Calculated properties

r2SCAN+rVV10 predicts that triclinic C₁₆H₁₅NO₃S₂ (P1̄, triclinic) has a mean Bader charge on carbon atoms of 0.03 e, a mean Bader charge on hydrogen atoms of 0.10 e, a mean Bader charge on oxygen atoms of -1.31 e, a mean Bader charge on nitrogen atoms of -1.45 e and a mean Bader charge on sulfur atoms of 1.71 e. r2SCAN+U gives trigonal Cu₂InCrO₄ (P3̄m1, trigonal) a vibrational free energy at 50 K of 63 meV per atom, a vibrational free energy at 100 K of 61 meV per atom, a vibrational free energy at 200 K of 50 meV per atom, a vibrational free energy at 298 K of 31 meV per atom, a vibrational free energy at 600 K of -62 meV per atom and a vibrational free energy at 1000 K of -241 meV per atom. r2SCAN+rVV10 predicts that monoclinic Y₆AgTe₃Se₂ (C2/m, monoclinic) has an interband contribution to ε2 at 3 eV of 4.3 and an interband contribution to ε2 at 5 eV of 7.9. PBEsol predicts that a neutral interstitial O atom in cubic TaZn₇ (Fm3̄m, cubic) (32-atom supercell) has a N(E) within ~0.4 eV of EF of 0.365 states/eV per atom.